orthorhombic Ba₂GeSe in Cmcm, orthorhombic; r2SCAN+rVV10; cell volume V (Z = 4): 558.9 Å³; volume per atom: 34.93 Å³
monoclinic ordered Sn₀.₅Ge₀.₅Te in C2/m, monoclinic; DFT (PBE); cell volume V (24 atoms): 724.1 Å³
TiNi2Si2 in P4/mbm; SOGGA11; cell volume V: 131.5 Å³; number of formula units Z: 2
γ-CuTi in P4/nmm, tetragonal; DFT (r2SCAN); cell volume V: 56.40 Å³; number of atoms in the cell: 4
monoclinic Rh₂V₃ in C2/c, monoclinic; MACE-MPA-0 (machine-learned potential); cell volume V (Z = 4): 275.2 Å³
monoclinic In₂Mg₂Te₅ in C2, monoclinic; r2SCAN+rVV10; cell volume V: 628.7 Å³; number of atoms in the cell: 18
CuTaF8 in Cmcm; r2SCAN+rVV10; cell volume V: 535.2 Å³; number of atoms in the cell: 40
trigonal BiInAgNi₃ in P3m1, trigonal; DFT (PBEsol); cell volume V: 91.62 Å³; number of formula units Z: 1
cubic Cd₄Se₃S in P4̄3m, cubic; Stillinger-Weber (force field); cell volume V: 215.6 Å³; number of formula units Z: 1
orthorhombic PdIrHf in Cmcm, orthorhombic; DFT (r2SCAN); cell volume V (Z = 4): 202.4 Å³
cubic Pt₄Lu₃YSb₄ in P4̄3m, cubic; DFT (PBEsol); cell volume V (12 atoms): 271.2 Å³; volume per atom: 22.60 Å³
tetragonal RuCoGeSi in P4mm, tetragonal; DFT (PBEsol); cell volume V (4 atoms): 50.93 Å³; volume per atom: 12.73 Å³
cubic iron in Fm3̄m, cubic; MACE-MPA-0 (machine-learned potential); cell volume V: 41.18 Å³; number of atoms in the cell: 4
hexagonal Al₃MnTiHf₂ in P6mm, hexagonal; MACE-MPA-0 (machine-learned potential); cell volume V (Z = 1): 120.0 Å³
tetragonal aluminium telluride in I4₁md, tetragonal; DFT (PBEsol); cell volume V (20 atoms): 692.7 Å³
tetragonal Al₈NiCuTa₂ in P4/mmm, tetragonal; DFT (PBEsol); cell volume V: 221.1 Å³; number of atoms in the cell: 12
Ni2HfS4 in I41/a; DFT (r2SCAN); cell volume V (28 atoms): 454.2 Å³; volume per atom: 16.22 Å³
tetragonal GaAgMg₂Se₄ in I4̄2m, tetragonal; PET-OMat-S (machine-learned potential); cell volume V: 421.3 Å³; number of formula units Z: 2
orthorhombic Cu₂BaO₄ in Cmmm, orthorhombic; r2SCAN+U; cell volume V: 219.1 Å³; number of atoms in the cell: 14
monoclinic ordered Sn₀.₅Ge₀.₅Sb₂Te₄ in C2/m, monoclinic; rVV10; cell volume V: 932.7 Å³; number of atoms in the cell: 28
CuCr4GeS8 in F-43m; DFT (r2SCAN); cell volume V (56 atoms): 998.5 Å³; volume per atom: 17.83 Å³
tetragonal ZnLaGe₂Si in I4mm, tetragonal; DFT (PBEsol); cell volume V: 196.4 Å³; number of atoms in the cell: 10
CaAuZn in Pnma; hybrid DFT (HSE06); cell volume V: 261.0 Å³; number of atoms in the cell: 12
wurtzite ZnO in P63mc; vdW-DF-C09; cell volume V: 47.35 Å³; number of formula units Z: 2
InAl2N3 in Cc; DFT (r2SCAN); cell volume V (24 atoms): 285.8 Å³; volume per atom: 11.91 Å³
cubic InAuSb in F4̄3m, cubic; WC; cell volume V (12 atoms): 304.7 Å³
tetragonal AlCuCo in I4mm, tetragonal; MS2; cell volume V (Z = 2): 69.27 Å³; volume per atom: 11.54 Å³
Ag2CdSnS2Se2 in Fmm2; DFT (PBEsol); cell volume V (Z = 4): 812.7 Å³
orthorhombic VNa₃OS₃ in Pnma, orthorhombic; DFT (r2SCAN); cell volume V: 672.6 Å³; number of formula units Z: 4; volume per atom: 21.02 Å³
monoclinic Au₂VNb₃ in Pm, monoclinic; DFT (PBEsol); cell volume V: 98.74 Å³; number of formula units Z: 1
rhombohedral Ga₂In₂SbP₃ in R3m, rhombohedral; SevenNet-l3i5 (machine-learned potential); cell volume V (hexagonal axes): 617.7 Å³; number of formula units Z: 3; volume per atom: 25.74 Å³
CdBH5 in C2/c; DFT (PBEsol); cell volume V (Z = 4): 272.1 Å³